At the PBEsol+DMFT level, the Hf-Pd-Ni-Al compound Hf2PdNi3Al2 (space group #156) shows an electronic heat capacity coefficient γ of 13.512 mJ/(mol K²).
According to PBEsol+DMFT, the Mo-Rh-Co-Cu compound MoRhCoCu (space group #216) (remark: not the ground state) has an electronic heat capacity coefficient γ of 21.148 mJ/(mol K²).
According to PBEsol+DMFT, CrB3 (space group R-3m) has an electronic heat capacity coefficient γ of 0.364 mJ/(mol K²).
According to PBEsol+DMFT, a (111)-oriented Co6BSn2 surface (space group #225) (film thickness 8.6 Å) has an electronic heat capacity coefficient γ of 96.12 mJ/(mol K²).
At the PBEsol+DMFT level, the yttrium nickel antimonide YNiSb (space group #194) (using the YNiAs cell parameters) shows an electronic heat capacity coefficient γ of 3.606 mJ/(mol K²).
At the PBEsol+DMFT level, the niobium phosphide NbP2 (space group #12) shows an electronic heat capacity coefficient γ of 0.303 mJ/(mol K²).
At the PBEsol+DMFT level, NbGeO4 (space group #65) (biaxial ε∥ = +2%, (001) plane) shows an electronic heat capacity coefficient γ of 4.746 mJ/(mol K²).
According to PBEsol+DMFT, the Ru-Co compound Ru3Co (space group #194) has an electronic heat capacity coefficient γ of 11.776 mJ/(mol K²).